DFT results

When Sr₃Cu₂O₅ in Immm is calculated with PBEsol+DMFT (remark: doubtful: the run may have ended in a false, metastable or unconverged electronic or spin state), the Sommerfeld coefficient γ is 16.39 mJ/(mol K²). When PdPt₆Au₂In₃ in P3m1 is calculated with PBEsol+DMFT, the Sommerfeld coefficient γ is 10.91 mJ/(mol K²). When VW in Cmmm is calculated with PBEsol+DMFT, the Sommerfeld coefficient γ is 5.378 mJ/(mol K²). We ran PBEsol+DMFT on RhCoZnSn in F4̄3m and found that its Sommerfeld coefficient γ is 11.708 mJ/(mol K²). When HfFe4Zn in F-43m is calculated with PBEsol+DMFT, the Sommerfeld coefficient γ is 79.44 mJ/(mol K²). We ran PBEsol+DMFT on PtPd₂Al in P4/mmm and found that its Sommerfeld coefficient γ is 6.188 mJ/(mol K²). When a (100)-oriented surface of Rh₂In₂Sn in P4/mbm (3.5 Å thick film) is calculated with PBEsol+DMFT, the Sommerfeld coefficient γ is 10.360 mJ/(mol K²). When TaVAl in Imma is calculated with PBEsol+DMFT, the Sommerfeld coefficient γ is 6.672 mJ/(mol K²). When CrB-type vanadium monoboride (VB) in Cmcm (-2.25% strain along [100], no Poisson relaxation) is calculated with PBEsol+DMFT, the Sommerfeld coefficient γ is 1.710 mJ/(mol K²). When HfZrMoN3 in P63mc is calculated with PBEsol+DMFT, the Sommerfeld coefficient γ is 9.210 mJ/(mol K²). When V₂Sn in I4/mmm (under biaxial strain of -2% in the (100) plane) is calculated with PBEsol+DMFT, the Sommerfeld coefficient γ is 6.801 mJ/(mol K²). When Cu3Au-type NbIr₃ (uniaxial strain ε = +1% along [111]) is calculated with PBEsol+DMFT, the Sommerfeld coefficient γ is 3.492 mJ/(mol K²).